Calculated properties

compound	space group	theory	remark	result
Au2CdSiSe4	Pmn2_1	r2SCAN+D4	doubtful: it includes the strain energy of another functional's geometry	E_form -0.3 eV per atom
BaInGeF	P4/nmm	HSE06 with spin–orbit coupling	-	σ/τ at zero doping and T = 300 K 100 ×10¹⁸ per Ω m s; σ/τ at zero doping and T = 600 K 110 ×10¹⁸ per Ω m s; σ/τ at zero doping and T = 900 K 110 ×10¹⁸ per Ω m s